Crystal, Space group, expt., Method, Result
Mg3Na2Pb2, "Ibam, no. 72", -, DFT (r2SCAN), ΔEf -0.2 eV/atom
Ag, -, plasma energy = 9.2 eV (Drude fit with constant interband permittivity), AM05, average vF 14.14 10⁵ m/s; directionally averaged bare plasma frequency 9.216 eV; orientationally averaged ρλ figure of merit 8.346 10⁻¹⁶ Ω m²
Ag3Pt, Pm-3m, -, LAK, V/N 18 Å^3/atom
OsPSb, "Pmn21, no. 31", -, vdW-DF3-opt2, ΔEf -0.2 eV/atom